DFT results

Formula; Space group; Case; experimental value; Theory; Remark; Result
Mo₆Fe₁₁C₅ (molybdenum iron carbide); C2/m; -; -; DFT (r2SCAN); metallic, and in good metals electrons carry most of the heat; "Pugh ratio (K/G) 2.24; longitudinal acoustic velocity 6.31 km/s; transverse sound velocity 3.33 km/s; mean acoustic wave velocity 3.73 km/s; Debye temperature 496 K; minimal lattice thermal conductivity (k_min) 1.4 W/m-K"
amorphous Si₀.₉₅Ca₀.₀₅O₀.₇₄₃N₀.₈₀₅; -; -; -; r2SCAN+rVV10; a learned potential made the glass; "Born effective charge averaged over Ca atoms 2.44 e; Born effective charge averaged over N atoms -2.24 e; Born effective charge averaged over O atoms -1.89 e; Born effective charge averaged over Si atoms 3.25 e"
intermetallic SrY₄In₅; P4/mmm; -; -; DFT (r2SCAN); -; "principal component of the electric field gradient at the strontium site -2.28 ×10²¹ V/m²; asymmetry parameter η of the Sr EFG tensor 0.00; abs(C_Q) for Sr 16.8 MHz; highest pure quadrupole resonance frequency of strontium 2.80 MHz"
intermetallic V₂WFe; Pmma; -; -; DFT (r2SCAN); -; "magnitude of the W spin magnetic moment with spin-orbit coupling 0.22 Bohr magnetons; magnitude of the Fe spin magnetic moment with spin-orbit coupling 2.34 Bohr magnetons; net μ_spin (SOC) 0.68 μB per formula unit"
intermetallic YRhAl; Pnma; -; -; DFT (r2SCAN); -; "abs(C_Q) for Al 4.68 MHz; highest pure quadrupole resonance frequency of aluminum 1.39 MHz"
amorphous Y2O3; -; Sc on Y's site, mean over sites, Fermi level at the valence band's top, against hcp Sc and hcp Y; -; DFT (r2SCAN); "the same calculation in HSE06 failed its lab check; a learned potential made the glass"; "formation energy in charge state +1 0.03 eV; formation energy in charge state 0 0.15 eV; formation energy in charge state -1 4.09 eV"
Sc₃InN(100) (Pm-3m)/PtGeSe(010) (Pca2₁) Schottky contact; -; -; -; r2SCAN+rVV10 with HSE06 band edges; this method failed a lab check: a barrier's change between two metals on one substrate; "n-type Schottky barrier 0.499 eV; p-type Schottky barrier 0.399 eV"
intermetallic CaIrPd; Imma; -; -; DFT-PBEsol; -; ρ(300 K) 17.5 μΩ-cm
(001)-oriented KVP₂S₇ surface; C2; terminated by a half-occupied layer of K, with S beneath, from the bulk band edges; -; DFT (r2SCAN); -; surface electron affinity 3.88 eV
Y6C2NS3; C2/m; -; -; DFT (r2SCAN); -; "bare plasma frequency ω_pl 3.36 eV; rms Fermi velocity ⟨v_F²⟩^(1/2) 7.05 ×10⁵ m/s; λ × ρ_0 31.6 ×10⁻¹⁶ Ω m²; ħω_p,min 2.96 eV; largest principal value of ω_p 3.68 eV; resistivity scaling figure of merit ρλ for the best axis 27.2 ×10⁻¹⁶ Ω m²"
BaAl2Sb2O7; R32; O vacancy, site 18f at -0.0 0.59 0.07, in the growth that favours it most; -; r2SCAN with HSE06 band edges; -; "E_form at the VBM (q = +1) 0.65 eV; E_form at the VBM (q = 0) 2.44 eV; E_form at the VBM (q = -1) 6.61 eV; E_form at the VBM (q = -2) 11.11 eV"
intermetallic Sc₅HfLi₄; P4/mmm; constrained to the Sc₅HfCu₄ lattice; -; DFT (r2SCAN); -; bulk modulus 75 GPa
rorisite (CaClF); P4/nmm; at 600 K; -; DFT (r2SCAN); -; "frequency at which the normalised accumulated lattice thermal conductivity for 100 nm crystallites reaches 50% 109 cm⁻¹; frequency at which the normalised accumulated lattice thermal conductivity for 100 nm crystallites reaches 90% 276 cm⁻¹"
Ca₃CeTi₄O₁₂ (calcium cerium titanium oxide); Pm; -; -; r2SCAN+U; -; "nearest-neighbour bond length d(Ti–O) 1.94 Å; nearest-neighbour bond length d(Ca–O) 2.35 Å; nearest-neighbour bond length d(Ce–O) 2.39 Å"
CoSbS3; Pnma; S vacancy, site 4c at 0.28 0.25 0.21; -; r2SCAN with HSE06 band edges; further charges may be stable; "acceptor ionization energy (0/-1) 0.78 eV; (0/-1) CTL below the CBM 0.27 eV"
Ba₃WO₆ (barium tungsten oxide); C2/m; -; -; r2SCAN shifted to the HSE06 gap; -; "n_∞ 2.04; electronic part of the relative permittivity (ε_el) 4.15; refractive index at 589 nm 2.09; Δn (long-wavelength limit) 0.025; double refraction for 589 nm light 0.030; constringence 27"
ZnAs₂ (zinc arsenide); Pna2₁; -; ZnAs2 (P21/c): formation enthalpy = -7.6 kcal/mol, or -0.11 eV/atom (298 K); hybrid DFT (HSE06); -; formation enthalpy -0.24 eV per atom
intermetallic Mn₂TaGa; P4/mmm; -; -; DFT (r2SCAN); -; "absorption cross section per unit volume of a small sphere in water from 400 to 700 nm 9.6 μm²/μm³; absorption cross section per unit volume of a small sphere in water from 700 to 1350 nm 3.7 μm²/μm³"
BeSeO₄·4H₂O; Cmce; -; -; r2SCAN+rVV10; -; average volume per atom 9.8 Å³/atom
double perovskite Sr₂ScTaO₆; P2₁/c; F_O, 4e site at (0.2, 0.01, 0.26), most favorable growth conditions for the defect; -; r2SCAN with HSE06 band edges; further charges may be stable; defect formation enthalpy with the Fermi energy at midgap -0.86 eV
K₂UOs₃O₁₂ (potassium uranium osmium oxide); C2; -; -; DFT (r2SCAN); -; largest on-site spin moment (sphere-integrated) 0.65 Bohr magnetons
Sc₂TeS₂; Immm; -; -; r2SCAN with spin–orbit coupling; The undoped crystal's own electrons and holes change the coefficient by 10 μV/K or more up to 10¹⁸ per cm³ at 900 K, and the second set's often at heavier doping and lower temperature too. Those values hang on the gap, and on giving electrons and holes the same relaxation time. r2SCAN usually makes a gap too narrow. HSE06 gives these bands a gap of 1.43 eV; "Seebeck coefficient S (undoped, DOS scattering, 600 K) 705 μV K⁻¹; Seebeck coefficient S (undoped, DOS scattering, 900 K) 460 μV K⁻¹"
intermetallic SrRuIr₂Ga₄; R-3m; -; -; DFT (r2SCAN); -; N(E_F) 0.38 per eV per atom
BiFe₂InO₆ (bismuth iron indium oxide); R3; -; -; DFT (r2SCAN); -; "T_Curie 611 K; T_ord (mean field) 842 K; Curie–Weiss θ -833 K; spin-wave bandwidth 94 meV"